First-principles data

| Compound | Space group | Method | DOS at EF [per eV per atom] |
|---|---|---|---|
| Hf₂Ni₃P₃ | Pnma | r²SCAN | 0.43 |
| Y₂ScSe₃ | Immm | r²SCAN | 0.53 |
| Ag₅Br₄F₂ | C2/m | r2SCAN+rVV10 | 0.46 |
| Ba₂Pd₈As | Amm2 | r²SCAN | 0.46 |